First-principles data

TiTa4Mo3Te (P4/nmm) | rev-vdW-DF2 | net magnetic moment μ 0.00 μB per atom
SrIr4B4 (P42/n) | r2SCAN | net magnetic moment μ 0.00 μB per atom
W7PoO24 (P1) | r2SCAN+U | net magnetic moment μ 0.00 μB per atom
Fe2CdSi (P4/mmm) | r2SCAN+SOC | net magnetic moment μ 0.94 μB per atom
YTaSi (P4/nmm) | r2SCAN | net magnetic moment μ 0.22 μB per atom
MgZrNi2 (Fm-3m) | r2SCAN | net magnetic moment μ 0.00 μB per atom
MnCuZn6 (P4/mmm) | r2SCAN | net magnetic moment μ 0.45 μB per atom
SrPb2NpO8 (Cmmm) | r2SCAN | net magnetic moment μ 0.00 μB per atom
Sc2FeZnC (P4/mmm) | r2SCAN | net magnetic moment μ 0.00 μB per atom
SnSi5 (P-1) | r2SCAN | net magnetic moment μ 0.00 μB per atom
LaB2C2 (P4/mbm) | r2SCAN | net magnetic moment μ 0.00 μB per atom
La3Sn2 (P4/mbm) | r2SCAN | net magnetic moment μ 0.18 μB per atom
neptunium(III) bromide (P63/m) | LDA+U | net magnetic moment μ 1.00 μB per atom
Hf5Te6 (P-3m1) | r2SCAN+rVV10 (remark: the magnetic order is undecided) | net magnetic moment μ 0.10 μB per atom
MoCo8 (I4/mmm) | r2SCAN | net magnetic moment μ 1.46 μB per atom
MnCo2As (Fm-3m) | r2SCAN | net magnetic moment μ 1.50 μB per atom
Sr2ZnNbO6 (R-3) | r2SCAN | net magnetic moment μ 0.10 μB per atom
A15 Fe (Pm-3n) | LAK | net magnetic moment μ 2.71 μB per atom; vs measured: Fe (bcc, Im-3m): saturation moment per atom 2.2 μB
CePuBr6 (C2/m) | r2SCAN+rVV10 | net magnetic moment μ 0.75 μB per atom
Cs2CuGaBi2 (P42/m) | r2SCAN | net magnetic moment μ 0.00 μB per atom
Th2COTe (I-4m2) | r2SCAN | net magnetic moment μ 0.00 μB per atom
CsEuP4O12 (P21/c) | r2SCAN | net magnetic moment μ 0.33 μB per atom
La2CoIrN (P4/mmm) | r2SCAN | net magnetic moment μ 0.00 μB per atom
YTiB4 (P6/mmm) | r2SCAN | net magnetic moment μ 0.00 μB per atom